First-principles data

formula & symmetry & theory & remark & result \\
\hline
TlInPBi & Cc, no. 9 & B3LYP & - & conventional cell volume (Z = 4) 549.1 Å³ \\
Ag2CdSiTe4 & I-42m, no. 121 & vdW-DF3-opt2 & - & volume of the conventional unit cell (16 atoms) 499.7 Å³ \\
Mg3ZnO4 & P4/nmm & SevenNet-l3i5 (machine-learned potential) & - & unit cell volume 156.7 Å³; number of formula units Z 2; volume per atom 9.795 Å³ \\
In3AlN3P & P3m1 & r2SCAN meta-GGA & - & cell volume V (Z = 1) 131.1 Å³ \\
Pb4Si4Ge5C3 & Imm2, no. 44 & PET-MAD-S 1.6 (machine-learned potential) & - & conventional cell volume 684.1 Å³; number of formula units Z 2 \\
TaTiSi2 & Cmmm, no. 65 & DFT-LDA & - & volume of the unit cell (Z = 2) 116.6 Å³; volume per atom 14.57 Å³ \\
Ba2S & P4/nmm & r2SCAN meta-GGA & - & conventional cell volume (6 atoms) 265.5 Å³; volume per atom 44.25 Å³ \\
FeBi3O7 & C222_1, no. 20 & r2SCAN meta-GGA & not the ground state & unit cell volume 603.0 Å³; number of formula units Z 4 \\